When monoclinic KNaZnO2 (C2/c, No. 15) is calculated with r2SCAN, the unit-cell volume (20 atoms) is 298.6 Å³.
We ran r2SCAN on tetragonal Sr2InPO6 (P4/mmm, No. 123) and found that its unit cell volume (Z = 1) is 122.7 Å³.
When cubic WCu7 (Fm-3m, No. 225) is calculated with GFN1-xTB (tight binding), the cell volume (Z = 4) is 466.2 Å³.
We ran r2SCAN on orthorhombic AlOF (aluminum fluoride oxide) (Pnma, No. 62) and found that its cell volume V is 120.8 Å³, its number of formula units Z is 4 and its volume per atom is 10.07 Å³.
When rhombohedral Ir4SeS3F4 (R3m, No. 160) is calculated with vdW-DF3-opt1, the cell volume V (hexagonal axes) is 580.9 Å³ and the number of atoms in the cell is 36.
We ran PBEsol on monoclinic Ba2CaAlGaP4 (Cm, No. 8) and found that its volume of the unit cell (Z = 2) is 435.6 Å³.
We ran HSEsol on HfICl (Pnma) and found that its unit cell volume is 655.4 Å³ and its number of atoms in the cell is 24.
When Ruddlesden-Popper dibarium stannate is calculated with mBEEF, the unit cell volume is 232.3 Å³ and the number of atoms in the cell is 14.
We ran r²SCAN+U on α-dinickel orthosilicate and found that its volume of the conventional unit cell (28 atoms) is 284.2 Å³.
We ran r²SCAN+SOC on tetragonal Au4Sc (I4/m, No. 87) and found that its unit cell volume (10 atoms) is 175.5 Å³.
When Lu4IrCuZn2 (R-3m) is calculated with PBEsol, the unit cell volume (hexagonal axes, Z = 3) is 460.0 Å³.
When triclinic CdHg5S2Se4 (P1, No. 1) is calculated with PBEsol, the cell volume (Z = 1) is 332.0 Å³.
We ran HSE06 on Pt5Cu (P-62m) and found that its conventional cell volume (6 atoms) is 88.64 Å³ and its volume per atom is 14.77 Å³.
We ran r²SCANh on Y2Ga2Al3As7 (R3m) and found that its conventional cell volume (hexagonal axes, 42 atoms) is 1072 Å³.
When orthorhombic BaNi2Ge2 (Fmmm, No. 69) is calculated with BEEF-vdW, the conventional cell volume is 417.1 Å³ and the number of atoms in the cell is 20.
When AuLi3Se2 (Cmme) is calculated with PET-OMat-S (machine-learned potential), the cell volume V (Z = 4) is 628.0 Å³.
We ran MACE-MPA-0+D3(BJ) (machine-learned potential) on trigonal Hf2SnS2Se4 (P3m1, No. 156) and found that its unit cell volume is 213.2 Å³ and its number of atoms in the cell is 9.
When half-Heusler MnIrSn is calculated with PET-OMat-S (machine-learned potential), the cell volume V is 232.1 Å³ and the number of formula units Z is 4.
We ran Stillinger-Weber (force field) on rhombohedral Cd3Zn2S4Te (R3m, No. 160) and found that its cell volume V (hexagonal axes, 30 atoms) is 733.4 Å³.
We ran LDA on orthorhombic Ba2Ag3Ga (Pmm2, No. 25) and found that its cell volume (Z = 1) is 162.0 Å³.
We ran MACE-MPA-0 (machine-learned potential) on orthorhombic Al3Co (Immm, No. 71) and found that its unit-cell volume (Z = 2) is 120.5 Å³.
When Pt2Mo-type MoNi2 (Immm) is calculated with r2SCAN, the unit-cell volume is 72.09 Å³ and the number of formula units Z is 2.
We ran r²SCAN+rVV10 on CdO (Fm-3m) and found that its unit cell volume is 103.0 Å³ and its number of atoms in the cell is 8.
When rhombohedral LaIr2PdAl4 (R-3m, No. 166) is calculated with r2SCAN, the unit cell volume (hexagonal axes) is 423.8 Å³, the number of atoms in the cell is 24 and the volume per atom is 17.66 Å³.
When rhombohedral SnHfO3 (R-3c, No. 167) is calculated with LDA, the conventional cell volume (hexagonal axes) is 392.0 Å³ and the number of atoms in the cell is 30.
We ran PBE on orthorhombic Pd5Ni3 (Cmm2, No. 35) and found that its unit cell volume (Z = 2) is 221.6 Å³.
When tetragonal TaNi4 (I4/m, No. 87) is calculated with PBEsol, the unit-cell volume (10 atoms) is 116.3 Å³.
When rhombohedral Cu6Hg3As4S12 (R3, No. 146) is calculated with HSE06, the unit-cell volume (hexagonal axes, Z = 3) is 1562 Å³ and the volume per atom is 20.82 Å³.
When hexagonal MoSSe (P6_3mc, No. 186) is calculated with GFN1-xTB (tight binding) (remark: doubtful: it relaxed to a cell whose proportions differ from the given one's by over 8%), the volume of the unit cell is 113.4 Å³ and the number of formula units Z is 2.
When rhombohedral Hf11N12 (R-3m, No. 166) is calculated with r2SCAN, the cell volume (hexagonal axes, Z = 3) is 812.8 Å³ and the volume per atom is 11.78 Å³.
When orthorhombic ZrNbFe2P2 (Pmn2_1, No. 31) is calculated with PBEsol, the volume of the unit cell is 155.5 Å³, the number of atoms in the cell is 12 and the volume per atom is 12.96 Å³.
We ran PBE on SiGeC2 (P4/mmm) and found that its unit cell volume is 38.04 Å³ and its number of atoms in the cell is 4.